InPS4 (space group I-4) / r²SCAN with spin-orbit coupling / spin splitting at the conduction edge in r2SCAN: 0.000 meV / spin splitting at the valence edge in r2SCAN: 0.000 meV / Rashba coefficient of the conduction edge in r2SCAN: 0.02 eV Å / Rashba coefficient of the valence edge in r2SCAN: 0.02 eV Å / valley splitting of the valence edge in r2SCAN: 0.000 meV